## Ba6RhP2Cl3 (space group C2/m)
r²SCAN+rVV10 results
nearest neighbours (Ba–Rh): 3.05 Å
nearest neighbours (Ba–P): 3.15 Å
nearest neighbours (Ba–Cl): 3.33 Å

## LaC (space group C2/m)
DFT-r2SCAN results
nearest neighbours (C–C): 1.39 Å
nearest neighbours (La–C): 2.58 Å

## C16H18Cl2N2O10Pd (space group P-1)
r²SCAN+rVV10 results
nearest neighbours (H–Cl): 2.08 Å

## NaMnPaS4 (space group Imma)
DFT-r2SCAN results
nearest neighbours (Mn–S): 2.57 Å
nearest neighbours (Pa–S): 2.60 Å
nearest neighbours (Na–S): 2.67 Å

## C2H20CuLi2N6O22P6 (space group P-1)
r²SCAN+rVV10 results
nearest neighbours (O–H): 0.97 Å
nearest neighbours (N–H): 1.01 Å
nearest neighbours (C–N): 1.33 Å
nearest neighbours (P–O): 1.48 Å
nearest neighbours (Li–O): 1.87 Å
nearest neighbours (Cu–O): 1.94 Å

## V2Fe3Zn (space group P4/mmm)
DFT-r2SCAN results
nearest neighbours (V–Fe): 2.48 Å
nearest neighbours (Fe–Zn): 2.56 Å

## Y6In2C (space group Fm-3m)
DFT-r2SCAN results
nearest neighbours (Y–C): 2.40 Å
nearest neighbours (Y–In): 3.47 Å

## Ag2MgSiTe4 (space group I-42m)
r²SCAN+rVV10 results
nearest neighbours (Si–Te): 2.53 Å
nearest neighbours (Ag–Te): 2.76 Å
nearest neighbours (Mg–Te): 2.83 Å